Calculations on B20 chromium monogermanide (CrGe) (+1.5% [111] uniaxial strain, lateral dimensions fixed) with PBEsol+DMFT yield an electronic heat capacity coefficient γ of 14.132 mJ/(mol K²). With PBEsol+DMFT, we obtain for Mn1 Mo7 (P4/mmm, no. 123) ((100) in-plane biaxial strain of -0.8%) an electronic heat capacity coefficient γ of 25.872 mJ/(mol K²). Calculations on amorphous Fe52Co23P25 with DFT-r2SCAN (remark: a learned potential made the glass) yield a vibrational entropy at 300 K of 3.32 k_B per atom and a zero-point energy of 41.5 meV/atom. Calculations on Au2 Ba1 Sn2 (P4/nmm, no. 129) with DFT-r2SCAN yield an energy above hull of 0.0 meV/atom, a cohesive energy of 3.72 eV/atom, a states at Fermi level of 0.43 per eV per atom, an unenhanced Sommerfeld coefficient of 5.00 mJ/(mol K²), a density of 9.70 g/cm³ and a formation energy with spin-orbit coupling of -0.647 eV/atom. With DFT-r2SCAN, we obtain for N2 O3 Ti3 (Cm, no. 8) a vibrational entropy (50 K) of 3.2 J/(mol K), a vibrational entropy (100 K) of 21.6 J/(mol K), a vibrational entropy (200 K) of 74.4 J/(mol K), a vibrational entropy (298 K) of 124.8 J/(mol K), a vibrational entropy (600 K) of 240.8 J/(mol K) and a vibrational entropy (1000 K) of 336.8 J/(mol K). With r2SCAN+rVV10, we obtain for niobium disulphide (NbS2) (R-3m, no. 166) an energy above hull of 50 meV/atom, a cohesive energy of 5.48 eV/atom, a states at Fermi level of 0.62 per eV per atom, an unenhanced Sommerfeld coefficient of 4.38 mJ/(mol K²) and a density of 4.35 g/cm³. Measurements on NbS2 (phase not stated) find a cohesive energy of 5.68 eV per atom, a Sommerfeld coefficient of 10.71 mJ/(mol K²) and a density of 4.4 g/cm³. Calculations on Ba2 Co1 Ga1 (R3m, no. 160) with PBEsol+DMFT yield an electronic heat capacity coefficient γ of 11.308 mJ/(mol K²). With PBEsol+DMFT, we obtain for hcp nickel (Ni) an electronic heat capacity coefficient γ of 28.43 mJ/(mol K²). Experiment gives Ni (fcc, Fm-3m) a Sommerfeld coefficient of 7.1 mJ/(mol K²).